First-principles data

| crystal | symmetry | method | imaginary part of the interband dielectric function at 0.5 eV | imaginary part of the interband dielectric function at 0.75 eV | imaginary part of the interband dielectric function at 1 eV | imaginary part of the interband dielectric function at 1.25 eV | imaginary part of the interband dielectric function at 1.5 eV | imaginary part of the interband dielectric function at 2 eV |
|---|---|---|---|---|---|---|---|---|
| Sr4SnSi3 | Pmm2 | r2SCAN | 12 | 11 | 9.1 | 5.3 | 5.5 | 8.9 |